Simulation summary

Y3Mg2Ir3Zn in Amm2 by r2SCAN → B0 106 GPa
Ge2 O7 Sn2 in #2 by r²SCAN+rVV10 → B0 86 GPa